SevenNet-l3i5 (machine-learned potential) predicts that Ag3ZnAl6 (space group P-3m1) has a volume of the conventional unit cell (Z = 1) of 168.8 Å³. HSE06 gives RaAu2Cl6 (space group Immm) a conventional cell volume (18 atoms) of 527.2 Å³. r2SCAN gives TiW₂Sb (space group P4₂/mmc) a unit cell volume of 133.4 Å³ and a number of formula units Z of 2. HSE06 gives Cu₃VTe₄ (copper vanadium telluride) (space group P4̄3m) a volume of the unit cell (Z = 1) of 213.6 Å³. r2SCAN+rVV10 predicts that RbK(OH)2 (space group I4/m) has a volume of the conventional unit cell of 327.1 Å³ and a number of formula units Z of 4. r2SCAN gives Rb2BiSbO4 (space group C2) a cell volume V of 338.6 Å³, a number of atoms in the cell of 16 and a volume per atom of 21.16 Å³. LDA+U predicts that Pb3SnTi2O9 (space group P4mm) has a unit cell volume (15 atoms) of 189.1 Å³. r2SCAN predicts that ScHfPt2SnBi (space group P-4m2) has a volume of the conventional unit cell (Z = 1) of 132.1 Å³.